First-principles data

formula & symmetry & theory & result \\
\hline
SrIrIn3Ga & Pmma & DFT-r2SCAN & NN Ir–Ga separation 2.42 Å; NN Ir–In separation 2.84 Å; NN Sr–Ir separation 3.29 Å \\
cubic CsHgCl$_3$ & - & r2SCAN+rVV10 & NN Hg–Cl separation 2.64 Å; NN Cs–Cl separation 3.73 Å \\
C$_{16}$H$_{14}$K$_2$N$_6$O$_5$ & C2, No. 5 & r2SCAN+rVV10 & NN O–H separation 0.98 Å; NN C–H separation 1.08 Å; NN C–O separation 1.25 Å; N–N nearest-neighbor distance 1.30 Å; NN C–N separation 1.36 Å; NN K–O separation 2.68 Å \\
Li$_4$BiCoO$_6$ & C2, No. 5 & r2SCAN+U & NN Co–O separation 1.93 Å; NN Li–O separation 1.97 Å; NN Bi–O separation 2.09 Å \\
Hg$_2$SnI$_2$ & Cmmm, No. 65 & r2SCAN+rVV10 & Hg–Hg nearest-neighbor distance 2.81 Å; NN Hg–Sn separation 2.87 Å; NN Sn–I separation 3.12 Å \\
Hf$_3$Cu$_4$Ga$_2$ & C2/m, No. 12 & DFT-r2SCAN & Cu–Cu nearest-neighbor distance 2.43 Å; NN Cu–Ga separation 2.43 Å; NN Hf–Cu separation 2.69 Å \\
C$_7$H$_{10}$NO$_5$P & P$\bar{1}$, No. 2 & r2SCAN+rVV10 & NN P–O separation 1.51 Å \\
Sc4Sb3 & I-43d & DFT-r2SCAN & NN Sc–Sb separation 2.96 Å \\
Ni$_5$Si$_2$ & Cccm, No. 66 & DFT-r2SCAN & NN Ni–Si separation 2.25 Å \\
Ag2Ta2O7 & Fd-3m & DFT-r2SCAN & NN Ta–O separation 1.97 Å; NN Ag–O separation 2.25 Å \\
Sc4Pd3Pt2 & C2/m & DFT-r2SCAN & NN Sc–Pd separation 2.64 Å; NN Sc–Pt separation 2.73 Å \\
Hf2TiNi2Pt2As4 & Pm & DFT-r2SCAN & NN Ni–As separation 2.35 Å; NN Pt–As separation 2.47 Å; NN Ti–As separation 2.52 Å; NN Hf–As separation 2.72 Å; NN Hf–Ni separation 2.72 Å \\
C$_7$H$_6$N$_2$O$_2$S & Pna2$_1$, No. 33 & r2SCAN+rVV10 & NN H–N separation 1.02 Å; NN C–H separation 1.08 Å; NN O–N separation 1.23 Å; NN C–N separation 1.31 Å; C–C nearest-neighbor distance 1.38 Å; NN C–S separation 1.67 Å \\
BiMoS & C2/m, No. 12 & r2SCAN+rVV10 & NN Mo–S separation 2.35 Å; NN Bi–Mo separation 2.96 Å \\
Co$_2$Ni$_5$Pd$_5$ & C2/m, No. 12 & DFT-r2SCAN & NN Co–Ni separation 2.49 Å; NN Co–Pd separation 2.55 Å; Ni–Ni nearest-neighbor distance 2.55 Å; NN Ni–Pd separation 2.55 Å \\
FeCo$_3$ & I4/mmm, No. 139 & DFT-r2SCAN & Co–Co nearest-neighbor distance 2.49 Å; NN Fe–Co separation 2.49 Å \\